Computed values

| Crystal | Space group | Method | Result |
|---|---|---|---|
| trigonal potassium lithium selenide KLi3Se2 | No. 164 | r2SCAN+rVV10 | unit-cell volume 122.3 Å³; number of formula units Z 1 |
| orthorhombic sodium copper oxide Na2CuO2 | No. 36 | HSE06 hybrid DFT | volume of the unit cell 244.8 Å³; number of atoms in the cell 20 |
| cubic Lu-Au compound LuAu2 | No. 227 | GGA-PBEsol | cell volume (24 atoms) 474.4 Å³ |
| rhombohedral lanthanum palladium gold oxide La2PdAuO6 | No. 148 | GGA-PBEsol | unit cell volume (hexagonal axes) 395.0 Å³; number of atoms in the cell 30; volume per atom 13.17 Å³ |
| GaAl | Cm | SevenNet-0 (machine-learned potential) | unit cell volume 209.4 Å³; number of atoms in the cell 12 |
| cubic BaBiO3 | No. 225 | r2SCANh | unit cell volume (Z = 8) 662.0 Å³ |
| SrCaPtGa | Amm2 | r2SCAN meta-GGA | cell volume (Z = 2) 216.4 Å³ |
| trigonal As1 F2 O6 P1 Se1 | No. 143 | rVV10 | unit cell volume 152.8 Å³; number of atoms in the cell 11 |
| tetragonal B3 In1 P2 Sb2 | No. 115 | HSE06 hybrid DFT | cell volume 142.9 Å³; number of formula units Z 1; volume per atom 17.86 Å³ |
| monoclinic beryllium lead tin telluride BePb3Sn2Te6 | No. 12 | r2SCAN meta-GGA | unit cell volume (24 atoms) 769.5 Å³; volume per atom 32.06 Å³ |
| tetragonal strontium manganese phosphide Sr2MnP2 | No. 129 | r2SCAN meta-GGA | unit cell volume 263.9 Å³; number of atoms in the cell 10 |
| rhombohedral C1 Hf2 N1 Ta1 | No. 160 | PET-MAD-S 1.6 (machine-learned potential) | unit cell volume (hexagonal axes) 203.6 Å³; number of formula units Z 3 |
| tetragonal Cl5 F1 Lu1 Y1 | No. 107 | GGA-PBEsol | conventional cell volume 502.2 Å³; number of formula units Z 2 |
| monoclinic lanthanum platinum oxide La2PtO5 | No. 15 | r2SCAN meta-GGA | volume of the unit cell (Z = 4) 457.3 Å³ |
| KTaO3 | R3m | PET-OMat-S (machine-learned potential) | volume of the unit cell (hexagonal axes) 196.1 Å³; number of atoms in the cell 15; volume per atom 13.07 Å³ |
| ZnSnO2 | Imma | PBE+D3(BJ) | volume of the conventional unit cell 269.0 Å³; number of atoms in the cell 16; volume per atom 16.81 Å³ |
| monoclinic Au2 Cd1 S3 Si1 Te1 | No. 8 | HSE06 hybrid DFT | unit-cell volume (16 atoms) 391.6 Å³ |
| Ba2CuO2F | R-3m | r2SCAN meta-GGA | cell volume (hexagonal axes, 18 atoms) 387.2 Å³ |
| orthorhombic B1 Ba2 Ge1 N1 Si1 | No. 44 | r2SCAN+rVV10 | unit-cell volume (48 atoms) 1179 Å³ |
| EuPtAl2 | R3m | MACE-MPA-0 (machine-learned potential) | unit cell volume (hexagonal axes) 266.1 Å³; number of formula units Z 3 |
| hexagonal aluminum hafnium nitride AlHf4N3 | No. 194 | r2SCAN+rVV10 | cell volume V (Z = 2) 216.3 Å³; volume per atom 13.52 Å³ |
| hexagonal potassium barium antimonide KBaSb | No. 194 | PET-OMAD-S (machine-learned potential) | unit cell volume 224.9 Å³; number of formula units Z 2 |
| orthorhombic α-CuSCN | - | PBE+D3 | cell volume (Z = 8) 509.4 Å³ |
| TlAg2AlSe4 | I-4 | r2SCAN+rVV10 | cell volume V (16 atoms) 423.0 Å³ |
| C10H22 | P-1 | r2SCAN+D3(BJ) | unit cell volume 234.0 Å³; number of atoms in the cell 32; volume per atom 7.313 Å³ |
| tetragonal Y-Nb-Sn compound YNbSn | No. 129 | r2SCAN meta-GGA | volume of the unit cell (6 atoms) 144.1 Å³; volume per atom 24.02 Å³ |
| Ge8S3Se4Te | P4/mmm | GGA-PBEsol | cell volume V 338.8 Å³; number of formula units Z 1 |
| orthorhombic barium tungsten sulfide BaWS4 | No. 62 | r2SCAN+rVV10 | unit-cell volume 657.8 Å³; number of formula units Z 4; volume per atom 27.41 Å³ |
| LiLuNiSn | F-43m | MACE-MPA-0 (machine-learned potential) | unit cell volume (16 atoms) 268.4 Å³; volume per atom 16.78 Å³ |
| monoclinic As1 In6 P5 | No. 5 | r2SCAN meta-GGA | unit cell volume 628.6 Å³; number of atoms in the cell 24 |
| Cd2SeTe | P-4m2 | PET-OMAD-S+D3(BJ) (machine-learned potential) | cell volume 120.1 Å³; number of formula units Z 1 |
| CaMg4Te5 | C2/m | r2SCAN+rVV10 | conventional cell volume 543.6 Å³; number of atoms in the cell 20; volume per atom 27.18 Å³ |